At the PBE level, orthorhombic ReWV2B4 (No. 44) shows a cell volume V (16 atoms) of 154.4 Å³.

At the r2SCANh level, trigonal TiSc17Cu18O36 (No. 164) shows a cell volume V of 909.4 Å³ and a number of atoms in the cell of 72.

At the PBEsol level, orthorhombic Hf3CP (No. 63) shows a cell volume V of 310.3 Å³ and a number of formula units Z of 4.

At the r2SCAN level, tetragonal Ga7RhSr2 (No. 115) shows a cell volume V (Z = 1) of 202.3 Å³ and a volume per atom of 20.23 Å³.